Simulation summary

Q: What does PBEsol give for tetragonal Fe3Pd2Pt2Ni (P4/nmm) (periodic 2/2 multilayer)?
A: The density of electronic states g(E) within roughly 0.4 eV on either side of the Fermi level is 0.880 states/eV per atom, the DOS spin polarization near EF is -47.21 %, the maximum atom-resolved spin moment is 3.072 μ_B, the magnetocrystalline anisotropy energy (MAE, easy axis positive) is 0.517 meV per atom, the magnetocrystalline anisotropy energy density (positive for an easy axis) is 6.289 MJ/m³ and the orbital moment of the most magnetic element is 0.073 μ_B.

Task: estimate the r²SCAN result for a neutral indium vacancy (VIn) in tetragonal ordered Hf2In0.5Ga0.5 (P4/mcc) (24 atoms per supercell).
Answer: density of electronic states g(E) within roughly 0.4 eV on either side of the Fermi level 0.877 states/eV per atom